Calculations on NdNiB$_{5}$O$_{10}$ [P2$_{1}$/c, #14] with r²SCAN+U (remark: 4f levels left out) yield an energy above the convex hull of 0.0 meV per atom, a mass density of 4.46 g/cm³ and a M$_{tot}$ (excl. 4f) of 2 μB per formula unit.

With r2SCAN, we obtain for Ca₄AsNSe [I4mm] a mean LO phonon frequency ω$_{LO}$ of 33 meV.

Measurements on HfN (Fm-3m) find a formation enthalpy of -88.2 kcal/mol (B1, 298 K). Calculations on rock-salt hafnium nitride with revPBE yield an enthalpy of formation of -1.50 eV/atom.

With r²SCAN+rVV10, we obtain for C$_{11}$H$_{9}$NO$_{4}$ [P-1, #2] a C 2p PDOS per atom integrated over occupied states of 2.6, a centroid of the occupied C 2p PDOS (E$_{VBM}$ = 0) of -5.55 eV, a H 1s PDOS per atom integrated over occupied states of 0.6, a centroid of the occupied H 1s PDOS (E$_{VBM}$ = 0) of -6.89 eV, an O 2p PDOS per atom integrated over occupied states of 4.6 and a centroid of the occupied O 2p PDOS (E$_{VBM}$ = 0) of -5.28 eV.

With PBEsol, we obtain for intermetallic Ti$_{2}$Pt$_{3}$Ni$_{3}$ [Pmmm, #47] a DOS within ~0.4 eV of E$_{F}$ of 0.564 states/eV per atom.

With r2SCAN, we obtain for Mg2ScTa3N6 [C2/m] a density of states at the Fermi energy including spin-orbit interaction of 0.31 per eV per atom and a spin-orbit-corrected cohesive energy E$_{coh}$ of 6.31 eV/atom.

With HSE06, we obtain for cesium rhodium hydride (CsRhH$_{4}$) [C2/c, #15] a calculated band gap of 2.33 eV.

With HSEsol, we obtain for intermetallic CdIrNiGa [F-43m, #216] a volume per atom of 14.2 Å³/atom.